DFT results

| crystal | symmetry | system | functional | remark | result |
|---|---|---|---|---|---|
| Ca₂PdPt₅Al₄ | Cmmm | - | PET-OMat-S (machine-learned potential) | - | ΔEf -1.00 eV/atom |
| Tb₃Ga₂ | I4/mcm | - | DFT (r2SCAN) | - | average Bader volume of Tb 20.6 Å³; average Bader volume of Ga 32.2 Å³ |
| Y4PdAl12 | Im-3m | - | DFT (r2SCAN) | - | wavelength at the reflectance minimum 420 nm; reflectivity at the dip wavelength 56 % |
| YNi₄B | P6/mmm | spin-orbit: if heavy | DFT (r2SCAN) | - | electrical resistivity of a square nanowire 8 nm wide at 300 K (r2SCAN, with any SOC correction) 15.4 uOhm cm |
| Ca3Al3SbSi2O14 | P321 | at 300 K | DFT (r2SCAN) | - | phonon thermal conductivity in the a direction inside one 100 nm grain 1.6 W/(m K); b-axis lattice thermal conductivity of a single 100 nm grain 1.6 W/(m K); lattice thermal conductivity along the c axis within a single 100 nm grain 2.2 W/(m K) |
| Sr₄Te₃ | R-3m | - | rev-vdW-DF2 | - | ΔEf -1.48 eV/atom |
| Ti₂Zr₄B₃C | C2 | in the Hf₂Zr₄B₃C lattice | r²SCAN+SOC | - | average DOS within approximately ±0.2 eV of the Fermi level 0.539 states/eV per atom |
| ScPd₂In₇ | I4/mmm | - | DFT (r2SCAN) | metallic, and in good metals electrons carry most of the heat | bulk-to-shear modulus ratio 2.36; vl 3.92 km/s; sound velocity vT (shear mode) 2.04 km/s; vm 2.28 km/s; Debye temperature 242 K; theoretical minimum κL 0.56 W/(m K) |
| Cd₄ZnS₅ | R3m | aluminum replacing zinc (Al_Zn), growth conditions most conducive to defect formation | r²SCAN with HSE06 band edges | - | formation energy in the +1 charge state with the Fermi level at the valence band maximum -1.67 eV; formation energy in the 0 charge state with the Fermi level at the valence band maximum 0.50 eV |
| P6₃/mmc Ta₄AlC₃(0001)/Immm Sr₂PdO₃(001) | - | - | r²SCAN+rVV10 | this method failed a lab check: work of separation | W_sep 2.00 J/m² |
| 4H-SiC/a-Ga₀.₇Tb₀.₃O₁.₅ interface | - | - | dielectric-dependent PBE0 | a learned potential made the glass; 4f levels left out | theoretical band-gap energy of the gate insulator 5.102 eV |
| Sr5P2O2 | Pbam | - | r²SCAN+rVV10 | - | density ρ 4.04 g/cm3; E_hull (compound itself excluded from the hull) 36 meV atom⁻¹; crystal binding energy relative to isolated atoms 4.55 eV/atom |
| La₂IrGa | P2₁/m | - | DFT (r2SCAN) | - | elastic tensor component C11 75.2 GPa; elastic tensor component C12 43.5 GPa; elastic tensor component C13 39.6 GPa; elastic tensor component C22 105 GPa; elastic tensor component C23 62.7 GPa; elastic tensor component C33 90.1 GPa |
| Cu₂InCoSe₄ | I-42m | - | PBEsol+DMFT | - | largest paramagnetic-state d-shell local moment at long times 1.875 μ_B; largest equal-time local magnetic moment of any d shell 2.112 μ_B |
| Na₂In₂S₃ | C2/m | - | DFT (r2SCAN) | - | main component Vzz of the EFG tensor at In -12.2 ×10²¹ V/m²; In quadrupolar asymmetry parameter ηQ 0.05; unsigned quadrupole coupling constant (QCC) of In 227 MHz; position of the highest-frequency peak in the indium NQR spectrum 37.8 MHz |
| CaCu₅ | P6/mmm | - | DFT (r2SCAN) | - | V/N 14.7 Å3/atom |
| Ca₂Ru₃B₅ | C2 | - | DFT (r2SCAN) | - | Bader partial charge averaged over Ca sites 1.41 e; Bader partial charge averaged over Ru sites -0.40 e; Bader partial charge averaged over B sites -0.33 e |
| BaPtCuGa | R3m | - | DFT (r2SCAN) | - | main component Vzz of the EFG tensor at Ba -17.8 ×10²¹ V/m²; Ba quadrupolar asymmetry parameter ηQ 0.00; unsigned quadrupole coupling constant (QCC) of Ba 102 MHz; position of the highest-frequency peak in the barium NQR spectrum 50.9 MHz; main component Vzz of the EFG tensor at Cu 6.98 ×10²¹ V/m²; Cu quadrupolar asymmetry parameter ηQ 0.00 |
| HfNF | R-3m | - | DFT (r2SCAN) | - | unsigned quadrupole coupling constant (QCC) of N 0.210 MHz; position of the highest-frequency peak in the nitrogen NQR spectrum 0.157 MHz; main component Vzz of the EFG tensor at F 2.68 ×10²¹ V/m²; F quadrupolar asymmetry parameter ηQ 0.00 |
| CeMg2Si2 | P4/mmm | - | DFT (r2SCAN) | - | ΔEf -0.48 eV/atom |
| Ta₂Rh₂GaSb | I-42d | - | DFT (r2SCAN) | - | mean polar LO phonon energy 32 meV |
| La₂Au₂Zn₁₅ | R-3m | - | DFT (r2SCAN) | - | interband contribution to ε2 at 0.5 eV 116; interband contribution to ε2 at 0.75 eV 65; interband contribution to ε2 at 1 eV 56; interband contribution to ε2 at 1.25 eV 40; interband contribution to ε2 at 1.5 eV 35; interband contribution to ε2 at 2 eV 27 |
| La₂NiPt₃P₄ | P-4m2 | - | DFT (r2SCAN) | - | platinum 5d occupation number per atom 8.8; barycentre of the filled part of the Pt 5d band referenced to the Fermi energy -4.50 eV; phosphorus 3p occupation number per atom 3.6; barycentre of the filled part of the P 3p band referenced to the Fermi energy -4.64 eV |
| HfTe₂O₈ | P2₁ | wavelength: 266, thickness: 1200, diameter: 40, bias: 3, gap: HSE06, bands: semilocal | a photodiode's simulation (drift-diffusion, with HSE06's gap and AMSET on r²SCAN's bands) | - | photodetector bandwidth 7.82 GHz; QE (λ = 266 nm) 100 %; bandwidth × quantum efficiency 7.82 GHz; saturation current density J_sat 987.7 A/cm² |